crystal & symmetry & functional & cell volume V (8 atoms) [Å³] \\
\hline
HfTiAg2Ge4 & P4mm & r2SCAN & 137.2 \\